DFT results

crystal	space group	case	theory	remark	Sommerfeld constant [mJ/(mol K²)]
CrPt5	P4/mmm	-	PBEsol+DMFT	-	25.698
Zr2NbN	#194	-	PBEsol+DMFT	doubtful: differences from other cells or methods may come from unequal k-meshes, smearings or other settings	8.248
Ta2V3Re	#166	-	PBEsol+DMFT	-	7.086
Nb2MoSi	#131	-	PBEsol+DMFT	-	5.356
Co5Pt2	#12	-	PBEsol+DMFT	-	105.21
ordered Hf0.25Zr0.75CoFeIn	#215	-	PBEsol+DMFT	-	3.300
CuO2F	#20	-	PBEsol+DMFT	-	2.240
YRhP	P-62m	-	PBEsol+DMFT	-	5.637
ZrMoS2Te2	#187	-	PBEsol+DMFT	-	7.236
TiAl3-type VPt3	-	+1% equibiaxial strain in (100)	PBEsol+DMFT	-	17.604
Co2Pt2Cu3	C2/m	-0.75% biaxial strain in the (001) plane	PBEsol+DMFT	-	114.03
YRu2GeP	#107	-	PBEsol+DMFT	-	4.055
Ti2ZrC	#194	-	PBEsol+DMFT	-	6.804
ZrTiAu	#74	-	PBEsol+DMFT	-	11.355
LaCuO3	#167	-1.5% biaxial strain parallel to (10-10), zero out-of-plane strain	PBEsol+DMFT	-	3.475
TiCo2Al2	#139	at 4 GPa	PBEsol+DMFT	-	32.080